Computed values

Formula & Space group & Method & Result \\
\hline
O8 Pb5 Te1 & P21/c & r2SCAN & volume of the conventional unit cell (Z = 4) 977.2 Å³ \\
Gd1 Sc1 Si2 & Amm2 & PET-OMat-S (machine-learned potential) & unit cell volume (Z = 2) 163.3 Å³ \\